{"compound": "ordered SrHf0.5Ti0.5O3", "space_group": "P4/mmm, No. 123", "method": "PET-OMAD-S (machine-learned potential)", "cell volume V [Å³]": 128.1, "number of atoms in the cell": 10}
{"compound": "AlWTi2", "space_group": "P4/mmm, No. 123", "method": "WC", "cell volume V (4 atoms) [Å³]": 63.22}
{"compound": "Ba2PdPtH8", "space_group": "C2/m", "method": "vdW-DF-cx", "cell volume V (24 atoms) [Å³]": 329.7}
{"compound": "RuY4Cl4", "space_group": "C2/c, No. 15", "method": "r²SCAN+rVV10", "cell volume V (Z = 4) [Å³]": 931.7}
{"compound": "V2TiWO8", "space_group": "Pm, No. 6", "method": "WC", "cell volume V [Å³]": 124.1, "number of atoms in the cell": 12}
{"compound": "SnMg3Cs2P4", "space_group": "Cm, No. 8", "method": "r²SCAN+rVV10", "cell volume V [Å³]": 552.4, "number of atoms in the cell": 20, "volume per atom [Å³]": 27.62}
{"compound": "Sb3Ga3N4As2", "space_group": "P3m1, No. 156", "method": "DFT (PBEsol)", "cell volume V (12 atoms) [Å³]": 222.0}
{"compound": "Sr4MnO5", "space_group": "P-1", "method": "r²SCAN+U", "cell volume V (Z = 2) [Å³]": 342.4, "volume per atom [Å³]": 17.12}
{"compound": "tetragonal YOCl", "space_group": "P4/nmm, No. 129", "method": "MACE-MPA-0 (machine-learned potential)", "cell volume V (Z = 2) [Å³]": 101.3, "volume per atom [Å³]": 16.88}
{"compound": "InCu8", "space_group": "I4/mmm, No. 139", "method": "PET-MAD-S 1.6 (machine-learned potential)", "cell volume V [Å³]": 225.9, "number of formula units Z": 2}
{"compound": "tetragonal WO3", "space_group": "P4/nmm, No. 129", "method": "DFT (PBEsol)", "cell volume V [Å³]": 111.5, "number of atoms in the cell": 8}
{"compound": "HgF", "space_group": "I4/mmm, No. 139", "method": "HSE06+D3", "cell volume V (8 atoms) [Å³]": 147.8}
{"compound": "AlI3", "space_group": "P21/c, No. 14", "method": "r²SCAN+rVV10", "cell volume V [Å³]": 659.8, "number of atoms in the cell": 16}
{"compound": "NbScMg2O6", "space_group": "Fm-3m, No. 225", "method": "DFT (LDA)", "cell volume V [Å³]": 479.5, "number of formula units Z": 4}
{"compound": "Al3GaAu2", "space_group": "P-4m2, No. 115", "method": "DFT (r2SCAN)", "cell volume V [Å³]": 108.9, "number of formula units Z": 1}
{"compound": "β-Mo2N", "method": "r²SCAN0", "cell volume V [Å³]": 140.0, "number of atoms in the cell": 12, "volume per atom [Å³]": 11.67}
{"compound": "VInO4", "space_group": "Cmmm, No. 65", "method": "DFT (LDA)", "cell volume V [Å³]": 132.0, "number of formula units Z": 2, "volume per atom [Å³]": 11.00}
{"compound": "Zr3HfN", "space_group": "Pm-3m, No. 221", "method": "DFT (r2SCAN)", "cell volume V [Å³]": 94.22, "number of atoms in the cell": 5, "volume per atom [Å³]": 18.84}
{"compound": "TiScB2C", "space_group": "R3m, No. 160", "method": "DFT (r2SCAN)", "cell volume V (hexagonal axes) [Å³]": 152.6, "number of formula units Z": 3}
{"compound": "Sn3SiS4Se4", "space_group": "P-3m1", "method": "vdW-DF", "cell volume V [Å³]": 317.2, "number of atoms in the cell": 12}
{"compound": "Cu2SrO2", "space_group": "I41/amd, No. 141", "method": "DFT (PBE)", "cell volume V (20 atoms) [Å³]": 303.9}
{"compound": "Si3Cl4F4", "space_group": "P1, No. 1", "method": "r²SCAN+rVV10", "cell volume V [Å³]": 244.3, "number of formula units Z": 1}
{"compound": "SnNi3Zn4Mg24O32", "space_group": "I4/mmm, No. 139", "method": "r²SCAN+U", "cell volume V [Å³]": 1222, "number of atoms in the cell": 128}
{"compound": "CaGa2As2", "space_group": "R-3m", "method": "WC", "cell volume V (hexagonal axes) [Å³]": 344.4, "number of atoms in the cell": 15}
{"compound": "W2GaCuO6", "space_group": "R3, No. 146", "method": "rVV10+U", "cell volume V (hexagonal axes, 30 atoms) [Å³]": 335.3}
{"compound": "ordered MoSe1.5Te0.5", "space_group": "P2/m, No. 10", "method": "rev-vdW-DF2", "cell volume V (12 atoms) [Å³]": 262.1}
{"compound": "AlIn4N2P3", "space_group": "R3m, No. 160", "method": "DFT (LDA)", "cell volume V (hexagonal axes, Z = 3) [Å³]": 591.2}
{"compound": "Y4Mg3Si2", "space_group": "P2/m", "method": "DFT (r2SCAN)", "cell volume V [Å³]": 224.1, "number of formula units Z": 1}
{"compound": "GaZn2LiSr", "space_group": "Imm2, No. 44", "method": "HSE12+SOC", "cell volume V (10 atoms) [Å³]": 217.4}
{"compound": "ScCuSiS4", "space_group": "I-4, No. 82", "method": "DFT (r2SCAN)", "cell volume V [Å³]": 308.7, "number of atoms in the cell": 14}
{"compound": "Ag3CuMg4Sb4", "space_group": "P-43m, No. 215", "method": "r²SCANh", "cell volume V (Z = 1) [Å³]": 264.6}
{"compound": "Ta6BaO16", "space_group": "Amm2, No. 38", "method": "r²SCANh", "cell volume V (Z = 2) [Å³]": 599.8}